Formula & Space group & System & Functional & Remark & Result \\
\hline
CsCN & R3m & - & HSE12 & - & theoretical smallest direct gap 7.578 eV \\
amorphous C-H-Si (11 at.% H and 5 at.% Si, balance C, mass density 2.723 g cm⁻³) & - & - & r²SCAN+rVV10 & a learned potential made the glass & harmonic heat capacity (500 K) 1.27 J/(g K); harmonic heat capacity (600 K) 1.44 J/(g K) \\
Y5RuIr4 & P4/mmm & - & MACE-MPA-0 (machine-learned potential) & - & lowest optical phonon at the zone centre (negative if imaginary) 41.38 cm⁻¹ \\
MoNb2TaP4 & P3m1 & - & LDA (VWN) & - & density of states within about 0.2 eV of the Fermi level 0.341 states/eV per atom \\
AgGaO5S & C2/c & - & r2SCAN & - & nearest neighbours (S–O) 1.48 Å; nearest neighbours (Ga–O) 1.79 Å; nearest neighbours (Ag–O) 2.30 Å \\
Zn2AgRu & P4/mmm & - & r2SCAN & - & states at the Fermi level per eV per atom of its element (Ru 4d) 1.03; states at the Fermi level per eV per atom of its element (Ag 4d) 0.034; states at the Fermi level per eV per atom of its element (Zn 3d) 0.016 \\
NbTaZr & Imma & - & r2SCAN & - & permittivity at 633 nm (ε1) 5.8; permittivity at 633 nm (ε2) 30 \\
PtGe2(010) slab & Pnnm & terminated by Ge over Pt & r2SCAN & - & work function 4.65 eV \\